When Ba2Sr6Mg in P-6m2 is calculated with r2SCAN, the net magnetic moment μ is 0.12 μB/atom.
We ran r2SCAN on LaY3S4 in Cmmm and found that its elastic stiffness C11 is 154 GPa, its elastic stiffness C12 is 28.8 GPa, its elastic stiffness C13 is 104 GPa, its elastic stiffness C22 is 229 GPa, its elastic stiffness C23 is 28.1 GPa and its elastic stiffness C33 is 153 GPa.
When conduction electrons in tungsten trioxide in P-421m is calculated with r2SCAN + spin-orbit coupling, the thermopower S with 1e+18 carriers/cm³ at 600 K is -588 μV K⁻¹, the thermopower S with 1e+19 carriers/cm³ at 600 K is -390 μV K⁻¹, the thermopower S with 1e+20 carriers/cm³ at 600 K is -199 μV K⁻¹ and the thermopower S with 1e+21 carriers/cm³ at 600 K is -43 μV K⁻¹.
We ran HSE06 on Ag3ClF4 in Cc and found that its computed band-gap energy is 0.75 eV.
When a PrMg2(110) contact on AlF3(11-20) is calculated with r2SCAN+rVV10 with HSE06 band edges (remark: this method failed a lab check: a barrier's change between two metals on one substrate; 4f levels left out), the barrier height Φ_Bn is 2.08 eV and the barrier height Φ_Bp is 8.67 eV.
When MgMnInO4 in P4122 (at T = 600 K) is calculated with r2SCAN+U, the phonon thermal conductivity (κ_ph) is 6.9 W/(m K), the isotopically pure lattice thermal conductivity is 6.9 W/(m K), the phonon thermal conductivity for a grain size of 100 nm is 4.7 W/(m K), the thermal diffusivity of the lattice is 2.1 mm²/s, the C_V per unit volume is 3.32 MJ/(m³ K) and the specific-heat-weighted anharmonic phonon linewidth in percent of frequency is 3.5.
When vanadium incorporated on the magnesium sublattice in Mg2Si2AsP3 in C2 is calculated with HSE06, the donor level (+1/0) above E_v is 0.79 eV and the donor level (+1/0) below E_c is 1.14 eV.
When CoPd2PtTe6 in R-3 (at 0.5 GPa) is calculated with HSE06, the computed band-gap energy is 0.00 eV.
When V2I3Br in C2/m is calculated with r2SCAN+U+rVV10, the bulk modulus B is 19 GPa.
We ran r2SCAN on LaPdAgSn2 in I-4m2 and found that its absorption cross section per particle volume (C_abs/V) for a small sphere immersed in water, 400 to 700 nm is 20 μm²/μm³ and its absorption cross section per particle volume (C_abs/V) for a small sphere immersed in water, 700 to 1350 nm is 8.2 μm²/μm³.
When MgRh3In2 in Cmmm is calculated with r2SCAN, the DOS(E_F) is 0.25 per eV per atom.
We ran r2SCAN on Mg5Pt6In in Immm and found that its Pt 5d orbital occupancy per atom is 9.3, its mean energy of the filled platinum 5d states measured from the Fermi level is -3.41 eV, its In 5s orbital occupancy per atom is 1.3, its mean energy of the filled indium 5s states measured from the Fermi level is -6.79 eV, its In 5p orbital occupancy per atom is 2.6 and its mean energy of the filled indium 5p states measured from the Fermi level is -4.23 eV.